Formula, Symmetry, Theory, Result
Al2As3Ga2N, No. 8, PET-OMat-S (machine-learned potential), unit cell volume 315.0 Å³; number of atoms in the cell 16; volume per atom 19.69 Å³
Au8HfScZn2, No. 2, DFT-r2SCAN, unit cell volume (Z = 1) 209.4 Å³
HfWN, P4/nmm, DFT-r2SCAN, volume of the conventional unit cell (Z = 2) 79.32 Å³; volume per atom 13.22 Å³
Co4FeMnTi2, No. 99, DFT-r2SCAN, cell volume V (8 atoms) 99.92 Å³
CaGa3Ru2, No. 191, DFT (LDA), cell volume V 99.98 Å³; number of formula units Z 1
Sr2Mg15Al2, R-3m, DFT-r2SCAN, unit cell volume (hexagonal axes) 1411 Å³; number of atoms in the cell 57; volume per atom 24.75 Å³
Ag3I4Li, No. 215, DFT-PBEsol, volume of the conventional unit cell 267.3 Å³; number of formula units Z 1; volume per atom 33.41 Å³
AcAsS, P21/m, DFT-r2SCAN, cell volume V (Z = 4) 319.9 Å³
IrMnSiTi, No. 216, DFT-r2SCAN, volume of the unit cell 203.4 Å³; number of atoms in the cell 16
CdS2Zn, No. 156, Stillinger-Weber (force field), unit cell volume (4 atoms) 88.62 Å³; volume per atom 22.15 Å³
Ce3EuO4Br4, P4mm, r²SCAN+rVV10, unit-cell volume 244.6 Å³; number of atoms in the cell 12; volume per atom 20.38 Å³
Al3Ta4, No. 139, PET-OMAD-S (machine-learned potential), unit cell volume 238.2 Å³; number of formula units Z 2